r2SCAN meta-GGA predicts that YPdGa6 (P4/mmm) has a convex hull distance ΔE_hull of 18 meV per atom, an E_coh per atom of 3.62 eV atom⁻¹, a Fermi-level density of states of 0.27 per eV per atom, an unrenormalised electronic heat capacity coefficient of 5.04 mJ/(mol K²) and a crystal density of 6.96 g/cm^3.

r2SCAN meta-GGA gives epsilon-Lu₂S₃ a phonon entropy at 50 K of 20.0 J/(mol K), a phonon entropy at 100 K of 57.5 J/(mol K), a phonon entropy at 200 K of 120.5 J/(mol K), a phonon entropy at 298 K of 165.0 J/(mol K), a phonon entropy at 600 K of 248.5 J/(mol K) and a phonon entropy at 1000 K of 311.5 J/(mol K).

PBEsol+DMFT gives Nb2Pb (I4/mmm) a Sommerfeld coefficient of 3.501 mJ/(mol K²).

r²SCAN+rVV10 gives HgCdTe2 (I-42d) a phonon entropy at 50 K of 53.2 J/(mol K), a phonon entropy at 100 K of 102.8 J/(mol K), a phonon entropy at 200 K of 165.6 J/(mol K), a phonon entropy at 298 K of 204.4 J/(mol K), a phonon entropy at 600 K of 273.2 J/(mol K) and a phonon entropy at 1000 K of 324.0 J/(mol K).

PET-OMat, harmonic, on a structure that the potential relaxed and DFT didn't gives Sr₄CoN₃ (I4/mmm) an ω_upper/ω_lower of the lowest phonon gap (MLIP, 1 if none) of 1.18, a vibrational zero-point energy calculated with a machine learning force field of 39.9 meV per atom and a MLIP vibrational entropy S_vib at 298 K of 255.2 J/(mol K).

r2SCAN meta-GGA predicts that Cu₃WSe₄ (P4̄3m) has a convex hull distance ΔE_hull of 76 meV per atom, an E_coh per atom of 4.00 eV atom⁻¹, a Fermi-level density of states of 0.54 per eV per atom, an unrenormalised electronic heat capacity coefficient of 10.16 mJ/(mol K²), a crystal density of 6.42 g/cm^3 and a formation energy with SOC of -0.271 eV atom⁻¹.

r2SCAN meta-GGA gives Mg₃Ni₂Sn₃ (Cmcm) a convex hull distance ΔE_hull of 81 meV per atom, an E_coh per atom of 3.20 eV atom⁻¹, a Fermi-level density of states of 0.41 per eV per atom, an unrenormalised electronic heat capacity coefficient of 7.76 mJ/(mol K²), a crystal density of 5.80 g/cm^3 and a formation energy with SOC of -0.173 eV atom⁻¹.

r2SCAN meta-GGA gives SrMg₂PtSi (I4mm) a convex hull distance ΔE_hull of 68 meV per atom, an E_coh per atom of 3.76 eV atom⁻¹, a Fermi-level density of states of 0.35 per eV per atom, an unrenormalised electronic heat capacity coefficient of 4.10 mJ/(mol K²), a crystal density of 5.39 g/cm^3 and a formation energy with SOC of -0.636 eV atom⁻¹.

r2SCAN meta-GGA predicts that the compound AuSn has a volume change relative to the constituent elements of 2.07 %, an energy of formation ΔEf of -37.2 kJ/mol and an energy above competing phases of -12.4 kJ/mol.

r2SCAN meta-GGA predicts that MgAg₂Au₃ (Cmmm) has a convex hull distance ΔE_hull of 18 meV per atom, an E_coh per atom of 3.21 eV atom⁻¹, a Fermi-level density of states of 0.27 per eV per atom, an unrenormalised electronic heat capacity coefficient of 3.72 mJ/(mol K²), a crystal density of 13.26 g/cm^3 and a formation energy with SOC of -0.258 eV atom⁻¹.

r²SCAN+U predicts that InSnMoO6 (P42nm) has a Cv (T = 50 K) of 20.7 J/(mol K), a Cv (T = 100 K) of 64.8 J/(mol K), a Cv (T = 200 K) of 131.4 J/(mol K), a Cv (T = 298 K) of 169.2 J/(mol K), a Cv (T = 600 K) of 207.0 J/(mol K) and a Cv (T = 1000 K) of 217.8 J/(mol K).

r2SCAN meta-GGA gives Sr₅RhAg₂ (C2/c) a convex hull distance ΔE_hull of 48 meV per atom, an E_coh per atom of 2.71 eV atom⁻¹, a Fermi-level density of states of 0.59 per eV per atom, an unrenormalised electronic heat capacity coefficient of 11.20 mJ/(mol K²) and a crystal density of 4.41 g/cm^3.

r2SCAN meta-GGA predicts that melt-quenched amorphous Zr₅₁B₂₀Si₁₅P₁₄ (remark: a learned potential made the glass) has a vibrational entropy at 300 K of 3.10 k_B per atom and a zero point energy EZP of 49.6 meV per atom.

r2SCAN meta-GGA gives SrCd₂P₂ (P3̄m1) a Cv (T = 50 K) of 45.5 J/(mol K), a Cv (T = 100 K) of 83.0 J/(mol K), a Cv (T = 200 K) of 110.0 J/(mol K), a Cv (T = 298 K) of 117.5 J/(mol K), a Cv (T = 600 K) of 123.0 J/(mol K) and a Cv (T = 1000 K) of 124.0 J/(mol K).

r2SCAN meta-GGA predicts that Mg₄Ir₂Au (I4/mmm) has a convex hull distance ΔE_hull of 60 meV per atom, an E_coh per atom of 3.89 eV atom⁻¹, a Fermi-level density of states of 0.28 per eV per atom, an unrenormalised electronic heat capacity coefficient of 4.69 mJ/(mol K²), a crystal density of 9.22 g/cm^3 and a formation energy with SOC of -0.377 eV atom⁻¹.

r2SCAN meta-GGA gives ZrNi₉In₂ (R3̄m) a convex hull distance ΔE_hull of 49 meV per atom, an E_coh per atom of 4.54 eV atom⁻¹, a Fermi-level density of states of 0.81 per eV per atom, an unrenormalised electronic heat capacity coefficient of 22.9 mJ/(mol K²) and a crystal density of 9.07 g/cm^3.

PBEsol+DMFT gives TiAgAl₂ (Fm3̄m) a Sommerfeld coefficient of 13.020 mJ/(mol K²).

PET-OMAD-S (machine-learned potential) gives ScYN₂ (P4/nmm) a standard entropy at 298.15 K of 76.16 J/(mol K).

r2SCAN meta-GGA gives AcRh₂Sn (R3̄m) a convex hull distance ΔE_hull of 0.0 meV per atom, an E_coh per atom of 5.15 eV atom⁻¹, a Fermi-level density of states of 0.46 per eV per atom, an unrenormalised electronic heat capacity coefficient of 4.36 mJ/(mol K²), a crystal density of 9.98 g/cm^3 and a formation energy with SOC of -0.740 eV atom⁻¹.

r2SCAN meta-GGA gives Y₃AgAu₂Zn₂In (Amm2) a convex hull distance ΔE_hull of 7 meV per atom, an E_coh per atom of 3.72 eV atom⁻¹, a Fermi-level density of states of 0.62 per eV per atom, an unrenormalised electronic heat capacity coefficient of 13.23 mJ/(mol K²), a crystal density of 8.75 g/cm^3 and a formation energy with SOC of -0.693 eV atom⁻¹.

r2SCAN meta-GGA gives CaCo₄Sb₁₂ (Im3̄) a convex hull distance ΔE_hull of 56 meV per atom, an E_coh per atom of 3.23 eV atom⁻¹, a Fermi-level density of states of 0.39 per eV per atom, an unrenormalised electronic heat capacity coefficient of 15.6 mJ/(mol K²), a crystal density of 7.53 g/cm^3 and a formation energy with SOC of -0.192 eV atom⁻¹.

PBEsol+DMFT gives CuWS₄ (P2/c) a Sommerfeld coefficient of 8.628 mJ/(mol K²).

r²SCAN+rVV10 gives Bi₂Sn₃Se₆ (R3̄m) a phonon entropy at 50 K of 96 J/(mol K), a phonon entropy at 100 K of 233 J/(mol K), a phonon entropy at 200 K of 407 J/(mol K), a phonon entropy at 298 K of 513 J/(mol K), a phonon entropy at 600 K of 703 J/(mol K) and a phonon entropy at 1000 K of 843 J/(mol K).

r2SCAN meta-GGA predicts that NbPt₄Zn₃ (P4/mmm) has a convex hull distance ΔE_hull of 10 meV per atom, an E_coh per atom of 4.85 eV atom⁻¹, a Fermi-level density of states of 0.29 per eV per atom, an unrenormalised electronic heat capacity coefficient of 5.52 mJ/(mol K²), a crystal density of 15.13 g/cm^3 and a formation energy with SOC of -0.633 eV atom⁻¹.